Within r²SCAN, UPtGa5 in P4/mmm is found to have a Pt–Ga nearest-neighbor distance of 2.57 angstrom, a Ga–Ga nearest-neighbor distance of 2.79 angstrom and a U–Ga nearest-neighbor distance of 2.97 angstrom.
C16Cl6F4 in P21/c was studied in r2SCAN+rVV10, where its C–F nearest-neighbor distance equals 1.33 angstrom, its C–C nearest-neighbor distance equals 1.37 angstrom and its C–Cl nearest-neighbor distance equals 1.71 angstrom.
CsCu2SbCl6 in R-3 was studied in r2SCAN+rVV10, where its Cu–Cl nearest-neighbor distance equals 2.22 angstrom, its Sb–Cl nearest-neighbor distance equals 2.67 angstrom and its Cs–Cl nearest-neighbor distance equals 3.41 angstrom.
Within r²SCAN, Cm2PN4 in Pnma is found to have a P–N nearest-neighbor distance of 1.62 angstrom and a minimum Cm–N interatomic distance of 2.27 angstrom.
Within r²SCAN, YCoC in P42/mmc is found to have a Co–C nearest-neighbor distance of 1.82 angstrom and an Y–C nearest-neighbor distance of 2.51 angstrom.
Within r2SCAN+rVV10, NaH2SI in Pmma is found to have a H–S nearest-neighbor distance of 1.35 angstrom, a H–I nearest-neighbor distance of 2.76 angstrom and a Na–S nearest-neighbor distance of 2.90 angstrom.
Within r2SCAN+rVV10, Rb2BaNp2S7 in I4/mmm is found to have a Np–S nearest-neighbor distance of 2.44 angstrom, a Rb–S nearest-neighbor distance of 3.33 angstrom and a Ba–S nearest-neighbor distance of 3.49 angstrom.
Within r²SCAN, YPd4In2Al in R-3m is found to have a Pd–Al nearest-neighbor distance of 2.50 angstrom, a Pd–In nearest-neighbor distance of 2.72 angstrom and an Y–Pd nearest-neighbor distance of 2.99 angstrom.
YNiZn3 in P21/m was studied in r²SCAN, where its Ni–Zn nearest-neighbor distance equals 2.37 angstrom and its Y–Ni nearest-neighbor distance equals 2.85 angstrom.
RbTl2ClF2 in P21/m was studied in r2SCAN+rVV10, where its Tl–F nearest-neighbor distance equals 2.38 angstrom, its Rb–F nearest-neighbor distance equals 2.73 angstrom and its Tl–Cl nearest-neighbor distance equals 2.93 angstrom.
LiPdF3 in Immm was studied in r²SCAN, where its Li–F nearest-neighbor distance equals 1.93 angstrom and its Pd–F nearest-neighbor distance equals 1.94 angstrom.
V2CrMn3 in P4/mmm was studied in r²SCAN, where its V–Mn nearest-neighbor distance equals 2.58 angstrom and its Cr–Mn nearest-neighbor distance equals 2.63 angstrom.
ScInCl6 in C2 was studied in r2SCAN+rVV10, where its Sc–Cl nearest-neighbor distance equals 2.49 angstrom and its In–Cl nearest-neighbor distance equals 2.53 angstrom.
Tl2CuCl3F in Cmmm was studied in r²SCAN, where its Cu–F nearest-neighbor distance equals 1.94 angstrom, its Cu–Cl nearest-neighbor distance equals 2.31 angstrom and its Tl–Cl nearest-neighbor distance equals 3.05 angstrom.
Mn2Co in Cmcm was studied in r²SCAN, where its Mn–Co nearest-neighbor distance equals 2.49 angstrom.
Within r²SCAN, Hf8Si in I4/mmm is found to have a Hf–Si nearest-neighbor distance of 3.03 angstrom and a Hf–Hf nearest-neighbor distance of 3.04 angstrom.
Within r²SCAN, BaYbCu2P2 in P-3m1 is found to have a Cu–P nearest-neighbor distance of 2.34 angstrom, an Yb–P nearest-neighbor distance of 2.98 angstrom and a Ba–Cu nearest-neighbor distance of 3.35 angstrom.
Within r²SCAN, Lu3(SeO3)4F in P63 is found to have a Se–O nearest-neighbor distance of 1.67 angstrom, a Lu–O nearest-neighbor distance of 2.19 angstrom and a Lu–F nearest-neighbor distance of 2.28 angstrom.
Rb2Pm2HfTe6 in C2/m was studied in r2SCAN+rVV10, where its Hf–Te nearest-neighbor distance equals 2.92 angstrom, its Pm–Te nearest-neighbor distance equals 3.14 angstrom and its Rb–Te nearest-neighbor distance equals 3.60 angstrom.
MgAu5Zn4 in P4/mmm was studied in r²SCAN, where its Au–Zn nearest-neighbor distance equals 2.72 angstrom and its Mg–Au nearest-neighbor distance equals 2.83 angstrom.
RhZnSn in P4/nmm was studied in r²SCAN, where its Zn–Zn nearest-neighbor distance equals 2.57 angstrom, its Rh–Zn nearest-neighbor distance equals 2.68 angstrom and its Rh–Sn nearest-neighbor distance equals 2.71 angstrom.
YZr2Nb in P4/mmm was studied in r²SCAN, where its Zr–Nb nearest-neighbor distance equals 2.95 angstrom and its Y–Zr nearest-neighbor distance equals 3.38 angstrom.
Within r²SCAN, NaThCoH6 in F-43m is found to have a Co–H nearest-neighbor distance of 1.68 angstrom, a Na–H nearest-neighbor distance of 2.47 angstrom and a Th–H nearest-neighbor distance of 2.47 angstrom.
CsSmZnTe3 in Cmcm was studied in r2SCAN+rVV10, where its Zn–Te nearest-neighbor distance equals 2.64 angstrom, its Sm–Te nearest-neighbor distance equals 3.10 angstrom and its Cs–Te nearest-neighbor distance equals 3.80 angstrom.
Within r²SCAN, Hf4Ir2Cu3 in P-3m1 is found to have a Cu–Cu nearest-neighbor distance of 2.55 angstrom, a Hf–Ir nearest-neighbor distance of 2.64 angstrom and a Hf–Cu nearest-neighbor distance of 2.75 angstrom.
Within r²SCAN, Co2RhGa3 in P4/mmm is found to have a Co–Ga nearest-neighbor distance of 2.48 angstrom and a Rh–Ga nearest-neighbor distance of 2.59 angstrom.
MnIn5Br8 in R3m was studied in r2SCAN+U+rVV10, where its Mn–Br nearest-neighbor distance equals 2.50 angstrom and its In–Br nearest-neighbor distance equals 2.71 angstrom.
Mo3Ni2N in P4132 was studied in r²SCAN, where its Mo–N nearest-neighbor distance equals 2.08 angstrom and its Ni–Ni nearest-neighbor distance equals 2.46 angstrom.
Tl2(BF4)F4 in C222 was studied in r²SCAN, where its B–F nearest-neighbor distance equals 1.40 angstrom and its Tl–F nearest-neighbor distance equals 2.17 angstrom.
SrCa19 in P4/mmm was studied in r²SCAN, where its Ca–Ca nearest-neighbor distance equals 3.93 angstrom and its Sr–Ca nearest-neighbor distance equals 3.95 angstrom.
Within r²SCAN, Np2O(PO4)2 in Cmce is found to have a P–O nearest-neighbor distance of 1.51 angstrom and a Np–O nearest-neighbor distance of 2.07 angstrom.
Within r²SCAN, Pu5Os3 in I4/mcm is found to have a Pu–Os nearest-neighbor distance of 2.80 angstrom.